DFT results

At the rVV10 level, carbon dioxide (C2/c) shows a lowest zone-centre optic mode frequency (negative when imaginary) of -49.07 cm-1.
According to r2SCAN+D4, Cu2LaLuO2Se2 (P4mm) (+2% biaxial strain in the (100) plane) has a lowest zone-centre optic mode frequency (negative when imaginary) of 40.49 cm-1, an orientationally averaged electronic relative permittivity εr,∞ of 7.304 and a directionally averaged long-wavelength refractive index of 2.703.
According to r²SCAN, Ba2CN2I2 (C2/m) has a lowest zone-centre optic mode frequency (negative when imaginary) of 55.15 cm-1, a Tr(κL)/3 at 300 K of 1.005 W/(m·K) and an isotropic average of the lattice thermal conductivity tensor at 300 K in the absence of isotopic disorder of 1.004 W/(m·K).
According to rVV10, Br2Cl6I3Sb (P-1) has a lowest zone-centre optic mode frequency (negative when imaginary) of 36.21 cm-1.
According to GGA-PBEsol, ordered In0.6Ga0.4N (Imm2) has a lowest zone-centre optic mode frequency (negative when imaginary) of 81.05 cm-1, a Tr(κL)/3 at 300 K of 57.62 W/(m·K) and an isotropic average of the lattice thermal conductivity tensor at 300 K in the absence of isotopic disorder of 59.81 W/(m·K).
At the r²SCAN level, CsIF6 (R-3) (+1% biaxial strain in the (10-10) plane) shows a lowest zone-centre optic mode frequency (negative when imaginary) of -81.04 cm-1, an orientationally averaged electronic relative permittivity εr,∞ of 2.313 and a directionally averaged long-wavelength refractive index of 1.521.
According to r²SCAN, ordered HgS0.25Se0.75 (R3m) (on the lattice of Cd4SSe3) has a lowest zone-centre optic mode frequency (negative when imaginary) of 15.12 cm-1.
According to SevenNet-l3i5 (machine-learned potential), CuFeP (P4/nmm) has a lowest zone-centre optic mode frequency (negative when imaginary) of 53.54 cm-1.
At the r²SCAN level, pyrochlore calcium pyrotantalate shows a lowest zone-centre optic mode frequency (negative when imaginary) of 52.66 cm-1, an orientationally averaged electronic relative permittivity εr,∞ of 4.481, a directionally averaged long-wavelength refractive index of 2.117 and a ne − no of 0.000.
At the r²SCAN level, B2BaO7Sb2 (R32) shows a lowest zone-centre optic mode frequency (negative when imaginary) of 67.94 cm-1.
According to r²SCAN, AlB4N5 (I-4) (at 2 GPa) has a lowest zone-centre optic mode frequency (negative when imaginary) of 467.4 cm-1, a Tr(κL)/3 at 300 K of 181.2 W/(m·K), a κL perpendicular to c at 300 K of 181.6 W/(m·K), a lattice thermal conductivity κL along c at 300 K of 180.4 W/(m·K) and an isotropic average of the lattice thermal conductivity tensor at 300 K in the absence of isotopic disorder of 197.2 W/(m·K).
At the GGA-PBEsol level, CrAg3Se4 (P-43m) shows a lowest zone-centre optic mode frequency (negative when imaginary) of 33.06 cm-1.
At the HSE level, Au2CaSrZn (Imm2) shows a lowest zone-centre optic mode frequency (negative when imaginary) of 54.83 cm-1.
According to GGA-PBEsol, AlC2Ti5 (P-6m2) has a lowest zone-centre optic mode frequency (negative when imaginary) of 86.31 cm-1, a basal-plane resistivity due to electron-phonon scattering at 300 K of 21.67 μΩ·cm, a phonon-limited electrical resistivity ρc at 300 K of 185.5 μΩ·cm, an electron-phonon interaction constant lambda of 0.727 and an electron mean free path at 300 K of 7.639 nm.
According to r²SCAN, Cd2RuSc2 (I4/mmm) (on the lattice of Sc2RuZn2) has a lowest zone-centre optic mode frequency (negative when imaginary) of 121.6 cm-1.
According to r²SCAN, ordered BaHf0.5Zr0.5N2 (I-4) has a lowest zone-centre optic mode frequency (negative when imaginary) of 92.22 cm-1, an orientationally averaged electronic relative permittivity εr,∞ of 6.047, a directionally averaged long-wavelength refractive index of 2.459 and a ne − no of -0.115.
According to r²SCAN, Al2BN3 (Cmc2_1) has a lowest zone-centre optic mode frequency (negative when imaginary) of 281.2 cm-1, a Tr(κL)/3 at 300 K of 108.1 W/(m·K) and an isotropic average of the lattice thermal conductivity tensor at 300 K in the absence of isotopic disorder of 109.4 W/(m·K).
According to EAM (force field), AgCo2Ni3 (P4/mmm) (+1.5% biaxial strain in the (001) plane, other dimensions held) has a lowest zone-centre optic mode frequency (negative when imaginary) of 69.78 cm-1.
According to PBEsol+D3(BJ), γ-nitrogen has a lowest zone-centre optic mode frequency (negative when imaginary) of 30.51 cm-1.
At the SevenNet-l3i5 (machine-learned potential) level, Au2BeBrI3 (Cm) shows a lowest zone-centre optic mode frequency (negative when imaginary) of 23.01 cm-1.
At the HSE level, cupric oxide (P4_2/mmc) (+4.5% biaxial strain in the (100) plane) shows a lowest zone-centre optic mode frequency (negative when imaginary) of 90.99 cm-1.
According to GGA-PBEsol, Cu2InRh (P4/mmm) has a lowest zone-centre optic mode frequency (negative when imaginary) of 125.9 cm-1.
According to PET-OMAD-S+D3(BJ) (machine-learned potential), Bi4MgO8 (P-1) (-1% biaxial strain in the (001) plane) has a lowest zone-centre optic mode frequency (negative when imaginary) of 49.33 cm-1.
At the PET-OMat-S (machine-learned potential) level, Cd6PtAg (Amm2) shows a lowest zone-centre optic mode frequency (negative when imaginary) of 31.86 cm-1.